With DFT (r2SCAN), we obtain for intermetallic LaMg4Ag in P-62m an E_above_hull of 0.0 meV/atom, an atomization energy per atom of 2.46 eV/atom, a density of states at the Fermi level of 0.62 per eV per atom, a bare electronic specific heat coefficient γ of 8.82 mJ/(mol K²) and a density ρ of 3.90 g/cm^3.
Calculations on YbIr3B2 (ytterbium iridium boride) in P6/mmm with DFT (r2SCAN) yield an E_above_hull of 0.0 meV/atom, an atomization energy per atom of 6.66 eV/atom, a density of states at the Fermi level of 0.76 per eV per atom, a bare electronic specific heat coefficient γ of 10.74 mJ/(mol K²), a density ρ of 16.13 g/cm^3 and a formation enthalpy with spin-orbit coupling of -0.686 eV/atom.
With r²SCAN+rVV10, we obtain for Bi3SbAs4 in Pm-3m an E_above_hull of 65 meV/atom, an atomization energy per atom of 2.81 eV/atom, a density of states at the Fermi level of 0.12 per eV per atom, a bare electronic specific heat coefficient γ of 2.24 mJ/(mol K²), a density ρ of 8.39 g/cm^3 and a formation enthalpy with spin-orbit coupling of 0.058 eV/atom.
Calculations on MgRh4B4 in P42/nmc with DFT (r2SCAN) yield an E_above_hull of 51 meV/atom, an atomization energy per atom of 5.78 eV/atom, a density of states at the Fermi level of 0.25 per eV per atom, a bare electronic specific heat coefficient γ of 5.31 mJ/(mol K²) and a density ρ of 7.91 g/cm^3.
Calculations on intermetallic CaYRh2 in P4/mmm with DFT (r2SCAN) yield an E_above_hull of 40 meV/atom, an atomization energy per atom of 4.88 eV/atom, a density of states at the Fermi level of 0.36 per eV per atom, a bare electronic specific heat coefficient γ of 3.40 mJ/(mol K²) and a density ρ of 7.09 g/cm^3.
With DFT (r2SCAN), we obtain for intermetallic LiFePt6 in Fm-3m an E_above_hull of 0.0 meV/atom, an atomization energy per atom of 5.43 eV/atom, a density of states at the Fermi level of 0.66 per eV per atom, a bare electronic specific heat coefficient γ of 12.48 mJ/(mol K²), a density ρ of 17.72 g/cm^3 and a formation enthalpy with spin-orbit coupling of -0.367 eV/atom.
Calculations on Pd9Si2Sb in P4/mmm with DFT (r2SCAN) yield an E_above_hull of 176 meV/atom, an atomization energy per atom of 4.44 eV/atom, a density of states at the Fermi level of 0.31 per eV per atom, a bare electronic specific heat coefficient γ of 8.8 mJ/(mol K²), a density ρ of 10.57 g/cm^3 and a formation enthalpy with spin-orbit coupling of -0.368 eV/atom.
With r²SCAN+rVV10, we obtain for intermetallic SrLa2Bi2 in P4/mbm an E_above_hull of 47 meV/atom, an atomization energy per atom of 4.16 eV/atom, a density of states at the Fermi level of 0.29 per eV per atom, a bare electronic specific heat coefficient γ of 3.35 mJ/(mol K²), a density ρ of 7.37 g/cm^3 and a formation enthalpy with spin-orbit coupling of -1.042 eV/atom.
Calculations on MnSbTe3 in Pnma with r²SCAN+rVV10 yield an E_above_hull of 25 meV/atom, an atomization energy per atom of 3.03 eV/atom, a density of states at the Fermi level of 0.26 per eV per atom, a bare electronic specific heat coefficient γ of 3.10 mJ/(mol K²), a density ρ of 6.29 g/cm^3 and a formation enthalpy with spin-orbit coupling of -0.270 eV/atom.
With r²SCAN+rVV10, we obtain for Rb6NbI12 in R-3 an E_above_hull of 142 meV/atom, an atomization energy per atom of 2.65 eV/atom, a density of states at the Fermi level of 0.76 per eV per atom, a bare electronic specific heat coefficient γ of 34.0 mJ/(mol K²), a density ρ of 3.44 g/cm^3 and a formation enthalpy with spin-orbit coupling of -1.107 eV/atom.
With DFT (r2SCAN), we obtain for Sc4Co3Pt in R-3m an E_above_hull of 0.0 meV/atom, an atomization energy per atom of 5.09 eV/atom, a density of states at the Fermi level of 0.35 per eV per atom, a bare electronic specific heat coefficient γ of 6.56 mJ/(mol K²), a density ρ of 7.09 g/cm^3 and a formation enthalpy with spin-orbit coupling of -0.588 eV/atom.
Calculations on MgNi6As3P in P-6m2 with DFT (r2SCAN) yield an E_above_hull of 58 meV/atom, an atomization energy per atom of 4.16 eV/atom, a density of states at the Fermi level of 0.52 per eV per atom, a bare electronic specific heat coefficient γ of 13.4 mJ/(mol K²) and a density ρ of 7.41 g/cm^3.
With DFT (r2SCAN), we obtain for Cs2Zn3ScF12 (cesium zinc scandium fluoride) in R-3m an E_above_hull of 0.0 meV/atom, an atomization energy per atom of 4.12 eV/atom, a density of states at the Fermi level of 0.20 per eV per atom, a bare electronic specific heat coefficient γ of 8.5 mJ/(mol K²) and a density ρ of 4.26 g/cm^3.
Calculations on PuMoB4 (plutonium molybdenum boride) in Pbam with DFT (r2SCAN) yield an E_above_hull of 4 meV/atom, an atomization energy per atom of 6.17 eV/atom, a density of states at the Fermi level of 0.42 per eV per atom, a bare electronic specific heat coefficient γ of 6.00 mJ/(mol K²), a density ρ of 9.91 g/cm^3 and a formation enthalpy with spin-orbit coupling of -0.586 eV/atom.
Calculations on Ti2Ta2VB6 (titanium tantalum vanadium boride) in Cmmm with DFT (r2SCAN) yield an E_above_hull of 83 meV/atom, an atomization energy per atom of 7.00 eV/atom, a density of states at the Fermi level of 0.19 per eV per atom, a bare electronic specific heat coefficient γ of 5.1 mJ/(mol K²), a density ρ of 8.65 g/cm^3 and a formation enthalpy with spin-orbit coupling of -0.899 eV/atom.
Calculations on intermetallic Nb2Mn3Co in P63/mmc with DFT (r2SCAN) yield an E_above_hull of 40 meV/atom, an atomization energy per atom of 4.63 eV/atom, a density of states at the Fermi level of 0.79 per eV per atom, a bare electronic specific heat coefficient γ of 11.22 mJ/(mol K²) and a density ρ of 8.10 g/cm^3.
With DFT (r2SCAN), we obtain for YAgZn in P63/mmc an E_above_hull of 38 meV/atom, an atomization energy per atom of 3.17 eV/atom, a density of states at the Fermi level of 0.76 per eV per atom, a bare electronic specific heat coefficient γ of 5.40 mJ/(mol K²) and a density ρ of 6.91 g/cm^3.
Calculations on LaAu2As2 (lanthanum gold arsenide) in I4/mmm with DFT (r2SCAN) yield an E_above_hull of 138 meV/atom, an atomization energy per atom of 3.92 eV/atom, a density of states at the Fermi level of 0.41 per eV per atom, a bare electronic specific heat coefficient γ of 4.80 mJ/(mol K²), a density ρ of 10.53 g/cm^3 and a formation enthalpy with spin-orbit coupling of -0.614 eV/atom.
With DFT (r2SCAN), we obtain for AgZn5 in Amm2 an E_above_hull of 8 meV/atom, an atomization energy per atom of 1.73 eV/atom, a density of states at the Fermi level of 0.20 per eV per atom, a bare electronic specific heat coefficient γ of 2.88 mJ/(mol K²) and a density ρ of 8.25 g/cm^3.
Calculations on intermetallic Sc4Ir5Al in P4/mmm with DFT (r2SCAN) yield an E_above_hull of 23 meV/atom, an atomization energy per atom of 6.62 eV/atom, a density of states at the Fermi level of 0.16 per eV per atom, a bare electronic specific heat coefficient γ of 3.8 mJ/(mol K²), a density ρ of 12.18 g/cm^3 and a formation enthalpy with spin-orbit coupling of -1.068 eV/atom.
With DFT (r2SCAN), we obtain for SrLaPd2Ge4 in Amm2 an E_above_hull of 22 meV/atom, an atomization energy per atom of 4.45 eV/atom, a density of states at the Fermi level of 0.38 per eV per atom, a bare electronic specific heat coefficient γ of 7.20 mJ/(mol K²) and a density ρ of 7.07 g/cm^3.
Calculations on La2Mg6In3 in P-62m with DFT (r2SCAN) yield an E_above_hull of 72 meV/atom, an atomization energy per atom of 2.60 eV/atom, a density of states at the Fermi level of 0.54 per eV per atom, a bare electronic specific heat coefficient γ of 14.0 mJ/(mol K²) and a density ρ of 4.30 g/cm^3.
With DFT (r2SCAN), we obtain for intermetallic TaBe12 in I4/mmm an E_above_hull of 0.0 meV/atom, an atomization energy per atom of 4.27 eV/atom, a density of states at the Fermi level of 0.19 per eV per atom, a bare electronic specific heat coefficient γ of 5.7 mJ/(mol K²), a density ρ of 4.29 g/cm^3 and a formation enthalpy with spin-orbit coupling of -0.150 eV/atom. In the lab, it shows a density of 4.18 g/cm³ (tetragonal, theoretical density).
Calculations on Zr2Ge (zirconium germanide) in I4/mcm with DFT (r2SCAN) yield an E_above_hull of 0.0 meV/atom, an atomization energy per atom of 5.89 eV/atom, a density of states at the Fermi level of 0.46 per eV per atom, a bare electronic specific heat coefficient γ of 3.21 mJ/(mol K²) and a density ρ of 7.05 g/cm^3.